{"compound": "LaCuPt2Zn2", "space_group": "Cccm", "method": "hybrid DFT (HSE06)", "N(E) within ~0.4 eV of E_F [states/eV per atom]": 0.348, "maximum phonon frequency at Γ (simulation cell) [1/cm]": 258.7}